DFT results

Compound	Space group	System	Method	(2+/+) defect level below the bottom of the conduction band [eV]	(+/0) defect level above the top of the valence band [eV]	(+/0) defect level below the bottom of the conduction band [eV]
Rb2Li14Pb3O14	Immm	Rb on Li's site, site 16o at 0.23 0.34 0.13	r2SCAN with HSE06 band edges	2.47	1.08	2.34